formula, symmetry, system, functional, remark, net moment [μB per atom], experiment
Co1 Ni2 Ti1, "P4/mmm, no. 123", (001)-plane biaxial strain: +2%, DFT (PBEsol), -, 0.2, -
Ag2 Ba1 K1 Po4, "I4mm, no. 107", -, r2SCAN meta-GGA, -, 0.0, -
TiGeSb, P4/nmm, -, r2SCAN meta-GGA, -, 0.0, -
MnNiSe2, P-3m1, -, r2SCAN meta-GGA, -, 1.7, -
Cr1 Cu1 Ni2 O6, "P1, no. 1", -, r2SCAN+U, the magnetic order is undecided, 0.1, -
C1 Co2 Mg1 Ru1, "P4/mmm, no. 123", (001)-plane biaxial strain: -1.5%, DFT-LDA, -, 0.0, -
Fe1 Pt3, "I4/mmm, no. 139", -, DFT-LDA, -, 0.9, "Fe1 Pt3 (disordered fcc, Fm-3m): saturation moment per atom 1 μB (disordered by cold working, low temperature)"
Cu2 Fe1, "P21/m, no. 11", with the lattice vectors of FeIr2, BEEF-vdW, -, 0.0, -